DFT results

We ran r²SCAN on TaFeRuIr [Pmmm] and found that its tantalum electric field gradient (EFG) asymmetry parameter is 0.12, its EFG V_zz (Fe) is 4.92 ×10²¹ V/m² and its iron electric field gradient (EFG) asymmetry parameter is 0.27.
We ran r2SCAN+rVV10 on aurous cyanide (AuCN) [P6mm] and found that its carbon electric field gradient (EFG) asymmetry parameter is 0.00, its EFG V_zz (N) is -3.15 ×10²¹ V/m², its nitrogen electric field gradient (EFG) asymmetry parameter is 0.00, its unsigned quadrupole coupling constant (QCC) of N is 1.56 MHz and its highest-frequency N NQR line is 1.17 MHz.
When LiInHfBr6 [P-31c] is calculated with r2SCAN+rVV10, the hafnium electric field gradient (EFG) asymmetry parameter is 0.00, the unsigned quadrupole coupling constant (QCC) of Hf is 98.9 MHz, the highest-frequency Hf NQR line is 21.2 MHz, the EFG V_zz (Br) is 15.0 ×10²¹ V/m², the bromine electric field gradient (EFG) asymmetry parameter is 0.40 and the unsigned quadrupole coupling constant (QCC) of Br is 112 MHz.
When Rh2Pt9Ag [P4/mmm] is calculated with r²SCAN, the rhodium electric field gradient (EFG) asymmetry parameter is 0.00, the EFG V_zz (Ag) is 1.54 ×10²¹ V/m² and the silver electric field gradient (EFG) asymmetry parameter is 0.00.
When SrCa2PdPt6B2 [R-3m] is calculated with r²SCAN, the boron electric field gradient (EFG) asymmetry parameter is 0.00.
We ran r2SCAN+U on A-site-ordered perovskite YCu3Mn4O12 [Im-3] and found that its manganese electric field gradient (EFG) asymmetry parameter is 0.00, its unsigned quadrupole coupling constant (QCC) of Mn is 10.1 MHz, its highest-frequency Mn NQR line is 3.03 MHz, its EFG V_zz (O) is -7.93 ×10²¹ V/m², its oxygen electric field gradient (EFG) asymmetry parameter is 0.89 and its unsigned quadrupole coupling constant (QCC) of O is 4.91 MHz.
We ran r²SCAN on HfIrAl [Cmcm] and found that its hafnium electric field gradient (EFG) asymmetry parameter is 0.24, its EFG V_zz (Al) is 3.33 ×10²¹ V/m² and its aluminum electric field gradient (EFG) asymmetry parameter is 0.43.
When HfPd₂Au₂ [C2/m] is calculated with r²SCAN, the hafnium electric field gradient (EFG) asymmetry parameter is 0.58.
We ran r2SCAN+rVV10 on HgHfS2 [R3m] and found that its hafnium electric field gradient (EFG) asymmetry parameter is 0.01.